Task: estimate the LDA result for a two-dimensional (2D) nanosheet of 1T-PtSe2 (layer count 4).
Answer: cleavage energy 0.43 J m-2